| compound | space group | functional | Fröhlich binding energy for holes [meV] | binding energy Eb of the Frohlich electron polaron [meV] |
|---|---|---|---|---|
| beta-MgMoO₄ | C2/m, #12 | DFT-r2SCAN | 343 | 349 |
| monoclinic Ga₄SiO₈ | C2/m, #12 | DFT-r2SCAN | 508 | 115 |
| Li6WN4 | P42/nmc | DFT-r2SCAN | 171 | 165 |